Computed values

Formula	Symmetry	Method	E_form [eV per atom]
Cs2HfI6	Fm-3m	r²SCAN	-1.46